DFT results

rVV10 gives tetragonal V2Se [No. 129] a lowest optical phonon at the zone centre (negative if imaginary) of 43.47 cm⁻¹.